First-principles data

DFT-PBEsol gives Y3Co2Ga in P4/mmm (-0.75% biaxial strain in the (001) plane) (remark: without LO-TO splitting) an ω_max(Γ) of 200 1/cm.
DFT (r2SCAN) predicts that BaPt2Sn2 in P2_1/m, monoclinic has a barium electric field gradient (V_zz) of 3.02 ×10²¹ V/m², an asymmetry parameter η of the Ba EFG tensor of 0.58, an absolute value of the nuclear quadrupole coupling constant of barium of 17.3 MHz and a highest Ba NQR frequency of 9.10 MHz.
DFT (r2SCAN) predicts that LiSr3RuO6 in R-3c, rhombohedral has a V/N of 13.5 A^3/atom.
rVV10 gives Sr2GeI6 in R-3m a formation energy per atom of -1.59 eV atom⁻¹.
DFT (r2SCAN) predicts that LaScAu2Ga2 in P-3m1, trigonal has a theoretical electronic band gap of 0.00 eV.
hybrid DFT (HSE06) gives Mg7Mn5O12 in P3m1, trigonal a theoretical minimum direct band gap of 3.67 eV.
r2SCAN with HSE06's shift gives amorphous Zr35Al27Ti21Si17 oxide (remark: a learned potential made the glass) a theoretical band gap energy by the Tauc method of 4.509 eV and an index of refraction at 633 nm of 1.981.
hybrid DFT (HSE06) gives Zn_In in Mg2InSbN4 in Pmn2_1, orthorhombic a charge-state transition level (2+/0) referenced to the VBM of 0.30 eV, a charge-state transition level (2+/0) under the CBM of 1.94 eV, a charge-state transition level (0/−) referenced to the VBM of 0.66 eV and a charge-state transition level (0/−) under the CBM of 1.58 eV.
DFT (r2SCAN) predicts that AuSnNb2S4 in P-3m1, trigonal has a resistivity × MFP, worst axis of 94.3 ×10⁻¹⁶ Ω m².
r2SCAN+rVV10 gives C8H24Cl6N2Re in Fm-3m an electron effective mass of 48.00 m0.
DFT (r2SCAN) gives YbO(OH) in P2_1/m, monoclinic an energy above the convex hull of 0.0 meV per atom, an E_coh of 5.10 eV atom⁻¹, a ρ_calc of 8.17 g/cm^3 and an energy of formation including the spin-orbit interaction of -2.622 eV atom⁻¹.
DFT (r2SCAN) gives melilite-type Ca2ZnGe2O7 an energy above the convex hull of 29 meV per atom, an E_coh of 5.13 eV atom⁻¹ and a ρ_calc of 4.10 g/cm^3.
r2SCAN+rVV10 gives Zr3Ti2CuBi3 in P6_3/mcm, hexagonal a V/N of 20.5 A^3/atom.
DFT (LDA) predicts that Y4AgZn in P4/mmm, tetragonal has a D(E) averaged from about 0.2 eV below to about 0.2 eV above E_F of 1.410 states/eV per atom.
r2SCAN with spin–orbit coupling gives Zr2Co3Zn in R-3m, rhombohedral an orbital contribution to the Co magnetic moment with spins oriented along the c axis of 0.062 μB and an orbital magnetic moment of cobalt with spins along the a axis of 0.083 μB.
r2SCAN with HSE06 band edges predicts that O on F's site in α-CaAlF5 in C2/c (site 4e at 0 0.06 0.25) has a charge-state transition level (+/0) referenced to the VBM of 1.18 eV, a charge-state transition level (+/0) under the CBM of 8.45 eV, a charge-state transition level (0/−) referenced to the VBM of 4.08 eV and a charge-state transition level (0/−) under the CBM of 5.55 eV.
r2SCAN+rVV10 predicts that AgSnTe2 in R-3m, rhombohedral has a G of 27.6 GPa, a Young's modulus of 71.7 GPa, a Poisson ratio (ν) of 0.30, a ρ_calc of 7.35 g/cm^3, a hydrostatic bulk modulus of 59.6 GPa and an elastic anisotropy index Aᵁ of 0.60.
DFT (r2SCAN) gives UAs in Pm-3m (remark: doubtful; without LO-TO splitting) an ω_max(Γ) of 126 1/cm.
r2SCAN+rVV10 gives Ru4Si3(001) on Cs2O(0001) (remark: this method failed a lab check: work of separation) a work of separation W_sep of 0.62 J/m2.
r2SCAN with HSE06 band edges gives amorphous HfO2 with a Ni3Si metal gate (remark: a learned potential made the glass; doubtful) a hole barrier height of 3.676 eV.
hybrid DFT (HSE06) gives HgCo(SeCN)4 in I-4, tetragonal a theoretical electronic band gap of 3.14 eV.
DFT (r2SCAN) predicts that YSc2Cu4Si4 in Immm, orthorhombic has a shortest Si–Si distance of 2.35 Å, a shortest Cu–Si bond length of 2.41 Å, a shortest Sc–Si bond length of 2.82 Å and a shortest Y–Si bond length of 2.88 Å.
DFT (r2SCAN) gives AlAsO4 in P3_121, trigonal (remark: signs depend on the cell's orientation) an electronic EO coefficient r11^el of -0.50 pm/V and an electronic EO coefficient r41^el of 0.00 pm/V.
r2SCAN with HSE06 band edges gives Vac_O in scheelite-type ScVO4 (in the growth limit that most favours this defect) a defect formation energy of the +2 charge state for E_F at the valence band edge of -3.51 eV and a defect formation energy of the +1 charge state for E_F at the valence band edge of -1.03 eV.